When AlAu₃Ba₃ (C2/m) is calculated with r2SCAN, the electrons per atom (filled shells, Ba 5p) is 6.0, the band centre from the Fermi level (filled shells, Ba 5p) is -14.25 eV, the electrons per atom (filled shells, Au 5d) is 9.8, the band centre from the Fermi level (filled shells, Au 5d) is -4.73 eV, the electrons per atom (filled shells, Al 3p) is 2.7 and the band centre from the Fermi level (filled shells, Al 3p) is -2.58 eV.
When Sn₃AuCu₄La₂ (P4̄m2) is calculated with r2SCAN, the permittivity at 633 nm (ε1) is -1.6 and the permittivity at 633 nm (ε2) is 16.
When C₁₈H₂₂I₂N₂O₇ (C2) is calculated with r2SCAN+rVV10, the energy above hull is 198 meV/atom, the cohesive energy is 4.72 eV/atom, the density is 2.03 g/cm³ and the formation energy with spin-orbit coupling is -0.359 eV/atom.
We ran r2SCAN on MnNaTeO₆ (P3̄1c) and found that its volume is 12.5 Å³ per atom.
When Ga₂Li₂ScCa (P3̄m1) (biaxial ε_∥ = +1.5%, (0001) plane) is calculated with r2SCAN, the lowest optical phonon at the zone centre (negative if imaginary) is 84.62 cm⁻¹.
We ran HSE06 with spin–orbit coupling on mobile electrons in ordered Ba₀.₅Ca₀.₅Te (R3̄m) and found that its highest power factor over relaxation time (300 K) is 10 ×10¹⁰ W/(m K² s), its highest power factor over relaxation time (600 K) is 28 ×10¹⁰ W/(m K² s) and its highest power factor over relaxation time (900 K) is 50 ×10¹⁰ W/(m K² s).
When C₆H₄Cl₂O₂S (P2₁/c) is calculated with r2SCAN+rVV10, the electron density of states mass is 1.6 m_e, the effective density of conduction states at 300 K is 5.2e+19 per cm³, the distance to the next conduction band is 0.00 eV, the hole mass is 7.4 m_e, the hole density of states mass is 13 m_e and the effective density of valence states at 300 K is 1.2e+21 per cm³.
We ran r2SCAN on MgRh2SnO6 (R3) (at 600 K) and found that its median free path (heat carriers) is 59 nm, its median speed (heat carriers) is 3.4 km/s and its median lifetime (heat carriers) is 14 ps.
We ran r2SCAN on LiAsF₆·H₂O (Imma) and found that its rms displacement along one axis at 298 K (Li) is 0.145 Å, its rms displacement along one axis at 298 K (H) is 0.208 Å, its rms displacement along one axis at 298 K (As) is 0.108 Å, its rms displacement along one axis at 298 K (O) is 0.134 Å and its rms displacement along one axis at 298 K (F) is 0.156 Å.
When Sn₃Ag₄Te₈ (R3̄m) is calculated with r2SCAN+rVV10, the colour CIELAB (L*) is 65, the colour CIELAB (a*) is 0.00, the colour CIELAB (b*) is -8 and the colour CIELAB (C*) is 8.
We ran r2SCAN with spin–orbit coupling on holes in hexagonal elpasolite Cs2NaAlF6 (R-3m) (remark: The holes are so heavy that they may hop rather than move in bands, which the calculation assumes) and found that its Seebeck coefficient at 300 K (doping 1e+18 per cm³) is 797 μV/K, its Seebeck coefficient at 300 K (doping 1e+19 per cm³) is 598 μV/K, its Seebeck coefficient at 300 K (doping 1e+20 per cm³) is 400 μV/K and its Seebeck coefficient at 300 K (doping 1e+21 per cm³) is 200 μV/K.
We ran r2SCAN shifted to the HSE06 gap on RbO₆ (C2/c) and found that its refractive index at 589 nm (perpendicular to the bc plane) is 0.45, its refractive index at 589 nm (along c) is 1.38 and its refractive index at 589 nm (along b) is 1.76.